First-principles data

| formula | symmetry | theory | result |
|---|---|---|---|
| InIr₅Sc₄ | P4/mmm | r2SCAN | interband ε2 (0.5 eV) 92; interband ε2 (0.75 eV) 89; interband ε2 (1 eV) 63; interband ε2 (1.25 eV) 33; interband ε2 (1.5 eV) 25; interband ε2 (2 eV) 15 |
| C₁₄H₈Cl₂N₂O | P1̄ | HSE06 | calculated band gap 3.97 eV |
| Mg₂₃Y₆Zn | Fm3̄m | r2SCAN | volume 24.4 Å³ per atom |
| ScBiS3 | P21/m | PBE0 | calculated band gap 2.60 eV |